First-principles data

Calculations on the (10-1) surface of low-temperature monoclinic BaBiO3 (space group P21/c) (ending in half a plane of O over O) with DFT (r2SCAN) yield a surface energy of 0.72 J/m².